First-principles data

When CuSeO3 [P21/m] is calculated with r2SCAN+U+rVV10, the calculated direct band gap is 1.96 eV. We ran revTPSS on K2AgVS4 [Fddd, #70] and found that its calculated direct band gap is 1.51 eV. When Ca2GeP2 [P2_1/c, #14] is calculated with DFT-r2SCAN, the calculated direct band gap is 0.91 eV. When CsTl2SeF [P2_1/m, #11] is calculated with DFT-HSE06, the calculated direct band gap is 1.47 eV, the bandgap calculated with spin–orbit coupling (SOC) is 1.33 eV and the calculated direct band gap with SOC is 1.33 eV. We ran DFT-HSE06 on CsPr(SeO4)2 [P-3] (remark: 4f levels left out) and found that its calculated direct band gap is 6.18 eV. We ran DFT-HSE06 on C6H16N6O10Zn [C2/c] and found that its calculated direct band gap is 5.20 eV and its bandgap calculated with spin–orbit coupling (SOC) is 5.17 eV. We ran DFT-r2SCAN on Li2PbTeO6 [R3, #146] and found that its calculated direct band gap is 1.76 eV and its bandgap calculated with spin–orbit coupling (SOC) is 1.63 eV. When Pb(O2)Br2 [C2/m] is calculated with DFT-HSE06, the calculated direct band gap is 3.93 eV and the bandgap calculated with spin–orbit coupling (SOC) is 3.23 eV.